Calculated properties

Formula & Symmetry & Case & Method & Remark & κ$_{lat}$ along the b axis at 300 K from the phonon Boltzmann equation with a machine-learned potential [W/(m K)] & Phonon thermal conductivity along the c axis at 300 K from the BTE with an ML potential [W/(m K)] \\
\hline
Sc$_{3}$VO$_{6}$ & R$\bar{3}$ & temperature: 300 & Boltzmann equation in PET-OMat, on a structure that the potential relaxed and DFT didn't & without scattering by spins & 10.61 & 10.18 \\